Calculated properties

formula  space group  theory  remark  result
Sc2RhGeSi  C2/m  MACE-MPA-0 (machine-learned potential)  -  unit cell volume (20 atoms) 350.9 Å³
Cs2KCuF6  Fm-3m, #225  MACE-MPA-0 (machine-learned potential)  -  unit cell volume (Z = 4) 759.8 Å³; volume per atom 19.00 Å³
Y3RuNi2  P4/mmm, #123  GGA-PBEsol  -  unit cell volume (Z = 1) 112.0 Å³
Y3GaGe  Cmmm, #65  r2SCAN meta-GGA  -  unit cell volume 498.2 Å³; number of atoms in the cell 20
Ca3Au4In2  C2/m, #12  r2SCAN meta-GGA  -  unit cell volume (18 atoms) 428.4 Å³
BaMgCu  P4/nmm  WC  doubtful: it relaxed to a cell whose proportions differ from the given one's by over 8%  unit cell volume (6 atoms) 162.9 Å³; volume per atom 27.15 Å³
Y2IrNi3  R-3m, #166  r2SCAN meta-GGA  -  unit cell volume (hexagonal axes, Z = 3) 283.6 Å³
CoAlO3  R3c  PBE0  -  unit cell volume (hexagonal axes, 30 atoms) 252.9 Å³; volume per atom 8.430 Å³
Ag6InSn  Pmm2, #25  r2SCAN meta-GGA  -  unit cell volume (Z = 1) 153.3 Å³
TiSTe  P3m1  rev-vdW-DF2  -  unit cell volume 208.1 Å³; number of atoms in the cell 9
La3NiAlS7  P63, #173  r2SCAN meta-GGA  -  unit cell volume (Z = 2) 545.0 Å³
In2PSb  P3m1  GGA-PBE  -  unit cell volume 123.9 Å³; number of formula units Z 1